BLYP run on alpha-MoO3 (Pnma) (remark: it relaxed far from the starting structure) finished: unit-cell volume (Z = 4) = 330.7 Å³, volume per atom = 20.67 Å³